{"formula": "MgInF5", "sg": "P-1", "xc": "r²SCAN", "volume of the conventional unit cell [Å³]": 193.8, "number of atoms in the cell": 14}
{"formula": "Na₃Tl₂US₆", "sg": "C2/m", "xc": "r²SCAN", "cell volume V (24 atoms) [Å³]": 578.4}
{"formula": "PbRhPuO₆", "sg": "P3̄1c", "xc": "r²SCAN", "unit cell volume [Å³]": 263.7, "number of atoms in the cell": 18, "volume per atom [Å³]": 14.65}
{"formula": "Sr₂Sb₅As", "sg": "Cm", "xc": "r²SCAN+D3(BJ)", "conventional cell volume [Å³]": 512.0, "number of formula units Z": 2}
{"formula": "MgCd3STe3", "sg": "R3m", "xc": "r²SCAN", "volume of the unit cell (hexagonal axes) [Å³]": 774.0, "number of formula units Z": 3, "volume per atom [Å³]": 32.25}
{"formula": "Ag₃TeS₃F", "sg": "R3m", "xc": "SevenNet-0 (machine-learned potential)", "remark": "doubtful: it relaxed to a cell whose proportions differ from the given one's by over 8%", "cell volume (hexagonal axes, 24 atoms) [Å³]": 571.4}
{"formula": "C11H10AgN3O3", "sg": "P2/c", "xc": "r²SCAN+rVV10", "unit-cell volume (56 atoms) [Å³]": 543.8}
{"formula": "Sn₂CGe", "sg": "R3m", "xc": "SevenNet-0 (machine-learned potential)", "remark": "doubtful: it relaxed to a cell whose proportions differ from the given one's by over 8%", "unit cell volume (hexagonal axes) [Å³]": 258.6, "number of atoms in the cell": 12}
{"formula": "CaB₂Se₄", "sg": "I4/m", "xc": "PET-OMAD-S (machine-learned potential)", "unit-cell volume (14 atoms) [Å³]": 292.3}
{"formula": "51R-SiC", "sg": "R3m", "xc": "PET-OMat-S (machine-learned potential)", "cell volume (hexagonal axes, Z = 51) [Å³]": 1070, "volume per atom [Å³]": 10.49}
{"formula": "Sn₂ZrTiO₆", "sg": "Pmm2", "xc": "GGA-PBEsol", "unit-cell volume [Å³]": 135.3, "number of formula units Z": 1}
{"formula": "SrCuGe3", "sg": "Fmm2", "xc": "GGA-PBEsol", "volume of the conventional unit cell (20 atoms) [Å³]": 389.9}
{"formula": "Na7Li", "sg": "Pm-3", "xc": "r²SCAN", "conventional cell volume [Å³]": 286.7, "number of formula units Z": 1, "volume per atom [Å³]": 35.84}
{"formula": "CsSCN", "sg": "Pnma", "xc": "BEEF-vdW", "cell volume V [Å³]": 471.0, "number of formula units Z": 4}
{"formula": "Hf₄CN₃", "sg": "Pm3̄m", "xc": "r²SCAN", "conventional cell volume (8 atoms) [Å³]": 93.66}
{"formula": "TmOs₃B₂", "sg": "P6/mmm", "xc": "r²SCAN", "unit cell volume (6 atoms) [Å³]": 78.84}
{"formula": "Sc₂Zr", "sg": "C2/m", "xc": "r²SCAN", "unit cell volume [Å³]": 291.0, "number of atoms in the cell": 12}
{"formula": "ordered Sc₀.₂₅Ga₀.₅Al₀.₂₅N", "sg": "Cmmm", "xc": "r²SCAN", "cell volume (16 atoms) [Å³]": 154.3}
{"formula": "WTiZr₂S₈", "sg": "C2/m", "xc": "r²SCAN", "conventional cell volume (Z = 2) [Å³]": 510.0}
{"formula": "alpha-GeTe", "sg": "R3m", "xc": "r²SCAN", "unit-cell volume (hexagonal axes, Z = 3) [Å³]": 167.7, "volume per atom [Å³]": 27.96}
{"formula": "SrTiO", "sg": "P2/c", "xc": "r²SCAN", "cell volume V [Å³]": 1356, "number of formula units Z": 26}
{"formula": "CuYIn", "sg": "P6₃/mmc", "xc": "AM05", "cell volume V (6 atoms) [Å³]": 125.3, "volume per atom [Å³]": 20.89}
{"formula": "Sc2InGaN4", "sg": "C2", "xc": "PET-OMAD-S (machine-learned potential)", "unit cell volume (32 atoms) [Å³]": 356.1}
{"formula": "CsTa₃Te₃", "sg": "P2₁/m", "xc": "rev-vdW-DF2", "cell volume V (Z = 2) [Å³]": 428.7}
{"formula": "SrIn4", "sg": "P21/c", "xc": "r²SCAN", "unit-cell volume [Å³]": 590.0, "number of atoms in the cell": 20}
{"formula": "PbCu₃O₂Se₂", "sg": "Fmm2", "xc": "HSE06", "volume of the conventional unit cell (Z = 4) [Å³]": 630.1}
{"formula": "CaScZn₄", "sg": "F4̄3m", "xc": "r²SCAN", "volume of the unit cell [Å³]": 428.9, "number of atoms in the cell": 24}
{"formula": "Sc₂Rh₄PbBi", "sg": "P4/mmm", "xc": "GGA-PBEsol", "conventional cell volume [Å³]": 134.8, "number of formula units Z": 1}
{"formula": "Fe5Pt6Pd", "sg": "Cmmm", "xc": "GGA-PBEsol", "volume of the conventional unit cell (24 atoms) [Å³]": 328.0, "volume per atom [Å³]": 13.67}
{"formula": "CrFeCoPb", "sg": "F-43m", "xc": "HISS", "remark": "doubtful", "cell volume [Å³]": 285.9, "number of formula units Z": 4, "volume per atom [Å³]": 17.87}
{"formula": "PbMnZnF₆", "sg": "P312", "xc": "PET-OMat-S (machine-learned potential)", "unit cell volume [Å³]": 140.7, "number of formula units Z": 1}
{"formula": "LiB₃N", "sg": "P2₁/c", "xc": "r²SCAN", "unit cell volume (Z = 4) [Å³]": 161.6}